Computed values

Ti3GeN2 [P63/mmc] | DFT (PBEsol) | 300 K nanowire resistivity for a square cross section 8 nm on a side: 49.0 micro-ohm cm